Calculated properties

α-magnesium sesquicarbide, valence-band holes
functional: r²SCAN+SOC
thermopower at 600 K for a doping level of 1e+18 cm⁻³: 700 μV/K
thermopower at 600 K for a doping level of 1e+19 cm⁻³: 502 μV/K
thermopower at 600 K for a doping level of 1e+20 cm⁻³: 306 μV/K
thermopower at 600 K for a doping level of 1e+21 cm⁻³: 132 μV/K

AgTlS [Pnma], valence-band holes
functional: r²SCAN+SOC
remark: The undoped crystal's own electrons and holes change the coefficient by 10 μV/K or more up to 10¹⁸ per cm³ at 600 K and up to 10¹⁹ at 900 K, and the second set's often at heavier doping and lower temperature too. Those values, of which some even have their sign reversed, hang on the gap, and on giving electrons and holes the same relaxation time. r2SCAN usually makes a gap too narrow. HSE06 gives these bands a gap of 0.98 eV
thermopower at 600 K for a doping level of 1e+18 cm⁻³: 493 μV/K
thermopower at 600 K for a doping level of 1e+19 cm⁻³: 406 μV/K
thermopower at 600 K for a doping level of 1e+20 cm⁻³: 222 μV/K
thermopower at 600 K for a doping level of 1e+21 cm⁻³: 91 μV/K

YLaO$_{2}$ [R$\bar{3}$m], valence-band holes
functional: r²SCAN+SOC
remark: The undoped crystal's own electrons and holes change the coefficient by 10 μV/K or more up to 10²⁰ per cm³ at 300 K, up to 10²¹ at 600 K and up to 10²¹ at 900 K, and the second set's often at heavier doping and lower temperature too. Those values, of which some even have their sign reversed, hang on the overlap, and on giving electrons and holes the same relaxation time. r2SCAN can close a real gap. HSE06 gives these bands no gap
thermopower at 600 K for a doping level of 1e+18 cm⁻³: -18 μV/K
thermopower at 600 K for a doping level of 1e+19 cm⁻³: -17 μV/K
thermopower at 600 K for a doping level of 1e+20 cm⁻³: -7 μV/K
thermopower at 600 K for a doping level of 1e+21 cm⁻³: 49 μV/K

Ca2ZnSi2O7 [P-421m], holes
functional: HSE06+SOC
thermopower at 600 K for a doping level of 1e+18 cm⁻³: 747 μV/K
thermopower at 600 K for a doping level of 1e+19 cm⁻³: 549 μV/K
thermopower at 600 K for a doping level of 1e+20 cm⁻³: 352 μV/K
thermopower at 600 K for a doping level of 1e+21 cm⁻³: 164 μV/K

CsAu2F7 [C2/c], electrons
functional: r²SCAN+SOC
thermopower at 600 K for a doping level of 1e+18 cm⁻³: -773 μV/K
thermopower at 600 K for a doping level of 1e+19 cm⁻³: -574 μV/K
thermopower at 600 K for a doping level of 1e+20 cm⁻³: -376 μV/K
thermopower at 600 K for a doping level of 1e+21 cm⁻³: -173 μV/K

cubic indium oxide, electron transport
functional: r²SCAN+SOC
thermopower at 600 K for a doping level of 1e+18 cm⁻³: -381 μV/K
thermopower at 600 K for a doping level of 1e+19 cm⁻³: -193 μV/K
thermopower at 600 K for a doping level of 1e+20 cm⁻³: -61 μV/K

SmNa$_{3}$Br$_{6}$ [R$\bar{3}$], electron transport
functional: DFT-HSE06
thermopower at 600 K for a doping level of 1e+18 cm⁻³: -788 μV/K
thermopower at 600 K for a doping level of 1e+19 cm⁻³: -589 μV/K
thermopower at 600 K for a doping level of 1e+20 cm⁻³: -391 μV/K
thermopower at 600 K for a doping level of 1e+21 cm⁻³: -192 μV/K

Bi$_{3}$SbS$_{6}$ [P2$_{1}$/m], valence-band holes
functional: r²SCAN+SOC
remark: The undoped crystal's own electrons and holes change the coefficient by 10 μV/K or more up to 10¹⁹ per cm³ at 900 K, and the second set's often at heavier doping and lower temperature too. Those values, of which some even have their sign reversed, hang on the gap, and on giving electrons and holes the same relaxation time. r2SCAN usually makes a gap too narrow. HSE06 gives these bands a gap of 1.19 eV
thermopower at 600 K for a doping level of 1e+18 cm⁻³: 706 μV/K
thermopower at 600 K for a doping level of 1e+19 cm⁻³: 512 μV/K
thermopower at 600 K for a doping level of 1e+20 cm⁻³: 317 μV/K
thermopower at 600 K for a doping level of 1e+21 cm⁻³: 138 μV/K

Ag2HgGeSe3S [Cm], holes
functional: r²SCAN+SOC
remark: The undoped crystal's own electrons and holes change the coefficient by 10 μV/K or more up to 10¹⁹ per cm³ at 600 K and up to 10²⁰ at 900 K, and the second set's often at heavier doping and lower temperature too. Those values, of which some even have their sign reversed, hang on the gap, and on giving electrons and holes the same relaxation time. r2SCAN usually makes a gap too narrow. HSE06 gives these bands a gap of 0.82 eV
thermopower at 600 K for a doping level of 1e+18 cm⁻³: -43 μV/K
thermopower at 600 K for a doping level of 1e+19 cm⁻³: 404 μV/K
thermopower at 600 K for a doping level of 1e+20 cm⁻³: 264 μV/K
thermopower at 600 K for a doping level of 1e+21 cm⁻³: 125 μV/K

HfIn$_{2}$S$_{3}$ [P2$_{1}$/m], electron transport
functional: HSE06+SOC
thermopower at 600 K for a doping level of 1e+18 cm⁻³: -30 μV/K
thermopower at 600 K for a doping level of 1e+19 cm⁻³: -94 μV/K
thermopower at 600 K for a doping level of 1e+20 cm⁻³: -151 μV/K
thermopower at 600 K for a doping level of 1e+21 cm⁻³: -50 μV/K

zinc diselenite [Pbcn], valence-band holes
functional: HSE06+SOC
thermopower at 600 K for a doping level of 1e+18 cm⁻³: 638 μV/K
thermopower at 600 K for a doping level of 1e+19 cm⁻³: 440 μV/K
thermopower at 600 K for a doping level of 1e+20 cm⁻³: 247 μV/K
thermopower at 600 K for a doping level of 1e+21 cm⁻³: 87 μV/K

Au$_{2}$SrBa$_{4}$O$_{8}$ [I4/mmm], valence-band holes
functional: r²SCAN+SOC
thermopower at 600 K for a doping level of 1e+18 cm⁻³: 732 μV/K
thermopower at 600 K for a doping level of 1e+19 cm⁻³: 534 μV/K
thermopower at 600 K for a doping level of 1e+20 cm⁻³: 338 μV/K
thermopower at 600 K for a doping level of 1e+21 cm⁻³: 158 μV/K

ZnTe [F-43m], electrons
functional: r²SCAN+SOC
thermopower at 600 K for a doping level of 1e+18 cm⁻³: -320 μV/K
thermopower at 600 K for a doping level of 1e+19 cm⁻³: -156 μV/K
thermopower at 600 K for a doping level of 1e+20 cm⁻³: -133 μV/K

gamma-manganese tetraphosphide, valence-band holes
functional: HSE06+SOC
thermopower at 600 K for a doping level of 1e+18 cm⁻³: 669 μV/K
thermopower at 600 K for a doping level of 1e+19 cm⁻³: 471 μV/K
thermopower at 600 K for a doping level of 1e+20 cm⁻³: 280 μV/K
thermopower at 600 K for a doping level of 1e+21 cm⁻³: 136 μV/K

Ca6GeO8 [Fm-3m], holes
functional: r²SCAN+SOC
thermopower at 600 K for a doping level of 1e+18 cm⁻³: 821 μV/K
thermopower at 600 K for a doping level of 1e+19 cm⁻³: 622 μV/K
thermopower at 600 K for a doping level of 1e+20 cm⁻³: 424 μV/K
thermopower at 600 K for a doping level of 1e+21 cm⁻³: 227 μV/K

CaZn2N2 [P-3m1], electrons
functional: r²SCAN+SOC
thermopower at 600 K for a doping level of 1e+18 cm⁻³: -353 μV/K
thermopower at 600 K for a doping level of 1e+19 cm⁻³: -171 μV/K
thermopower at 600 K for a doping level of 1e+20 cm⁻³: -56 μV/K

3R-molybdenum diselenide [R3m], electron transport
functional: r²SCAN+SOC
remark: The undoped crystal's own electrons and holes change the coefficient by 10 μV/K or more up to 10¹⁸ per cm³ at 900 K, and the second set's often at heavier doping and lower temperature too. Those values hang on the gap, and on giving electrons and holes the same relaxation time. r2SCAN usually makes a gap too narrow. HSE06 gives these bands a gap of 1.37 eV
thermopower at 600 K for a doping level of 1e+18 cm⁻³: -716 μV/K
thermopower at 600 K for a doping level of 1e+19 cm⁻³: -518 μV/K
thermopower at 600 K for a doping level of 1e+20 cm⁻³: -324 μV/K
thermopower at 600 K for a doping level of 1e+21 cm⁻³: -152 μV/K

cubic hafnium pyrophosphate [Pa$\bar{3}$], electron transport
functional: r²SCAN+SOC
thermopower at 600 K for a doping level of 1e+18 cm⁻³: -681 μV/K
thermopower at 600 K for a doping level of 1e+19 cm⁻³: -483 μV/K
thermopower at 600 K for a doping level of 1e+20 cm⁻³: -288 μV/K
thermopower at 600 K for a doping level of 1e+21 cm⁻³: -109 μV/K

Zr$_{2}$SrF$_{10}$ [C2/c], valence-band holes
functional: r²SCAN+SOC
remark: The holes are so heavy that they may hop rather than move in bands, which the calculation assumes
thermopower at 600 K for a doping level of 1e+18 cm⁻³: 822 μV/K
thermopower at 600 K for a doping level of 1e+19 cm⁻³: 623 μV/K
thermopower at 600 K for a doping level of 1e+20 cm⁻³: 425 μV/K
thermopower at 600 K for a doping level of 1e+21 cm⁻³: 226 μV/K

TaO(PO4) [P4/n], electrons
functional: HSE06+SOC
thermopower at 600 K for a doping level of 1e+18 cm⁻³: -760 μV/K
thermopower at 600 K for a doping level of 1e+19 cm⁻³: -562 μV/K
thermopower at 600 K for a doping level of 1e+20 cm⁻³: -367 μV/K
thermopower at 600 K for a doping level of 1e+21 cm⁻³: -186 μV/K

CsSb$_{2}$F$_{7}$ [C2/c], valence-band holes
functional: HSE06+SOC
thermopower at 600 K for a doping level of 1e+18 cm⁻³: 688 μV/K
thermopower at 600 K for a doping level of 1e+19 cm⁻³: 490 μV/K
thermopower at 600 K for a doping level of 1e+20 cm⁻³: 292 μV/K
thermopower at 600 K for a doping level of 1e+21 cm⁻³: 100 μV/K

LiKTe [P4/nmm], valence-band holes
functional: r²SCAN+SOC
thermopower at 600 K for a doping level of 1e+18 cm⁻³: 629 μV/K
thermopower at 600 K for a doping level of 1e+19 cm⁻³: 431 μV/K
thermopower at 600 K for a doping level of 1e+20 cm⁻³: 239 μV/K
thermopower at 600 K for a doping level of 1e+21 cm⁻³: 100 μV/K

ReTeS [F$\bar{4}$3m], electron transport
functional: r²SCAN+SOC
remark: The undoped crystal's own electrons and holes change the coefficient by 10 μV/K or more up to 10¹⁹ per cm³ at 300 K, up to 10²⁰ at 600 K and up to 10²¹ at 900 K, and the second set's often at heavier doping and lower temperature too. Those values, of which some even have their sign reversed, hang on the gap, and on giving electrons and holes the same relaxation time. r2SCAN usually makes a gap too narrow. HSE06 gives these bands a gap of 0.43 eV
thermopower at 600 K for a doping level of 1e+18 cm⁻³: 90 μV/K
thermopower at 600 K for a doping level of 1e+19 cm⁻³: 42 μV/K
thermopower at 600 K for a doping level of 1e+20 cm⁻³: -179 μV/K
thermopower at 600 K for a doping level of 1e+21 cm⁻³: -112 μV/K

ordered Bi$_{2}$Te$_{1.5}$Se$_{1.5}$ [Cm], valence-band holes
functional: r²SCAN+SOC
remark: The undoped crystal's own electrons and holes change the coefficient by 10 μV/K or more up to 10¹⁸ per cm³ at 300 K, up to 10¹⁹ at 600 K and up to 10²⁰ at 900 K, and the second set's often at heavier doping and lower temperature too. Those values, of which some even have their sign reversed, hang on the gap, and on giving electrons and holes the same relaxation time. r2SCAN usually makes a gap too narrow. HSE06 gives these bands a gap of 0.21 eV
thermopower at 600 K for a doping level of 1e+18 cm⁻³: 9 μV/K
thermopower at 600 K for a doping level of 1e+19 cm⁻³: 178 μV/K
thermopower at 600 K for a doping level of 1e+20 cm⁻³: 212 μV/K
thermopower at 600 K for a doping level of 1e+21 cm⁻³: 60 μV/K

ordered Mg$_{0.5}$Hg$_{0.5}$S [Cm], valence-band holes
functional: r²SCAN+SOC
thermopower at 600 K for a doping level of 1e+18 cm⁻³: 662 μV/K
thermopower at 600 K for a doping level of 1e+19 cm⁻³: 464 μV/K
thermopower at 600 K for a doping level of 1e+20 cm⁻³: 274 μV/K
thermopower at 600 K for a doping level of 1e+21 cm⁻³: 126 μV/K

Ga$_{2}$SrBa$_{2}$As$_{4}$ [C2/m], electron transport
functional: r²SCAN+SOC
remark: The undoped crystal's own electrons and holes change the coefficient by 10 μV/K or more up to 10¹⁸ per cm³ at 300 K, up to 10¹⁹ at 600 K and up to 10²⁰ at 900 K, and the second set's often at heavier doping and lower temperature too. Those values hang on the gap, and on giving electrons and holes the same relaxation time. r2SCAN usually makes a gap too narrow. HSE06 gives these bands a gap of 0.44 eV
thermopower at 600 K for a doping level of 1e+18 cm⁻³: -99 μV/K
thermopower at 600 K for a doping level of 1e+19 cm⁻³: -162 μV/K
thermopower at 600 K for a doping level of 1e+20 cm⁻³: -170 μV/K
thermopower at 600 K for a doping level of 1e+21 cm⁻³: -25 μV/K

delafossite silver indium oxide, valence-band holes
functional: HSE06+SOC
thermopower at 600 K for a doping level of 1e+18 cm⁻³: 792 μV/K
thermopower at 600 K for a doping level of 1e+19 cm⁻³: 594 μV/K
thermopower at 600 K for a doping level of 1e+20 cm⁻³: 395 μV/K
thermopower at 600 K for a doping level of 1e+21 cm⁻³: 197 μV/K

Al$_{2}$Cu$_{2}$SeS$_{3}$ [C2], valence-band holes
functional: HSE06+SOC
thermopower at 600 K for a doping level of 1e+18 cm⁻³: 678 μV/K
thermopower at 600 K for a doping level of 1e+19 cm⁻³: 481 μV/K
thermopower at 600 K for a doping level of 1e+20 cm⁻³: 296 μV/K
thermopower at 600 K for a doping level of 1e+21 cm⁻³: 158 μV/K

AlBa$_{2}$H$_{7}$ [C2/c], electron transport
functional: HSE06+SOC
thermopower at 600 K for a doping level of 1e+18 cm⁻³: -688 μV/K
thermopower at 600 K for a doping level of 1e+19 cm⁻³: -489 μV/K
thermopower at 600 K for a doping level of 1e+20 cm⁻³: -293 μV/K
thermopower at 600 K for a doping level of 1e+21 cm⁻³: -109 μV/K

lanthanum vanadate [P4/nbm], electron transport
functional: r²SCAN+SOC
thermopower at 600 K for a doping level of 1e+18 cm⁻³: -710 μV/K
thermopower at 600 K for a doping level of 1e+19 cm⁻³: -513 μV/K
thermopower at 600 K for a doping level of 1e+20 cm⁻³: -323 μV/K
thermopower at 600 K for a doping level of 1e+21 cm⁻³: -172 μV/K

Na2MgSi5O12 [P2/c], electrons
functional: HSE06+SOC
thermopower at 600 K for a doping level of 1e+18 cm⁻³: -476 μV/K
thermopower at 600 K for a doping level of 1e+19 cm⁻³: -281 μV/K
thermopower at 600 K for a doping level of 1e+20 cm⁻³: -111 μV/K

BYNO [I4/m], electron transport
functional: r²SCAN+SOC
thermopower at 600 K for a doping level of 1e+18 cm⁻³: -737 μV/K
thermopower at 600 K for a doping level of 1e+19 cm⁻³: -538 μV/K
thermopower at 600 K for a doping level of 1e+20 cm⁻³: -341 μV/K
thermopower at 600 K for a doping level of 1e+21 cm⁻³: -149 μV/K